Calculated properties

Cs2 Nb1 Ni1 S4 in Fddd; r²SCAN+rVV10; largest spin moment within a sphere 0.82 μB
P4/mmm MnPt(110) on I4/mcm Cr5B3(001); r²SCAN+rVV10; work of separation 5.60 J/m²; shortest distance across 2.47 Å; contact potential 0.236 eV
Ni2 Pt1 Se4 in Fd3̄m; r2SCAN; electrons per atom (filled shells, Ni 3d) 8.7; band centre from the Fermi level (filled shells, Ni 3d) -2.64 eV; electrons per atom (filled shells, Pt 5d) 8.8; band centre from the Fermi level (filled shells, Pt 5d) -3.45 eV; electrons per atom (filled shells, Se 4p) 4.4; band centre from the Fermi level (filled shells, Se 4p) -4.37 eV
Sc3MgFe in Pmma; r2SCAN; states at the Fermi level per eV per atom of its element (Sc 3d) 0.80; states at the Fermi level per eV per atom of its element (Fe 3d) 0.53
C2H4B7N7 in Pm; r2SCAN; electronic permittivity by r2SCAN 3.58
SrZnOSe in P63mc, holes; r²SCAN + SOC; highest power factor over relaxation time (with a coefficient of at least 100 microvolt per K, 300 K) 4.4 ×10¹⁰ W/(m K² s)
Nb2PdSi2 in C2/m; r2SCAN; elastic constant (C46) 1.8 GPa
Ag2 Ba1 Sn2 in C2/m; r2SCAN; mean Bader basin volume (Ba) 28.2 Å³; mean Bader basin volume (Ag) 24.2 Å³; mean Bader basin volume (Sn) 29.3 Å³
orthorhombic YScO₃ (100)/1L WS₂ junction; r²SCAN+rVV10 (remark: an idealized interface; this method failed its lab check); inverse interface capacitance with frozen ions 6.3 m²/F; added equivalent oxide thickness with frozen ions 2.2 Å
Ag1 P1 Se1 in Pnma, (100) slab, 12.3 Å thick film; HISS+SOC (remark: doubtful); calculated band gap 0.31 eV
Nb2PdAu in Cmmm; r2SCAN; nearest neighbours (Nb–Nb) 2.81 Å; nearest neighbours (Pd–Au) 2.81 Å
BaAgGaSn2 in I-4m2; PBEsol; lowest optical phonon at the zone centre (negative if imaginary) -41.40 cm⁻¹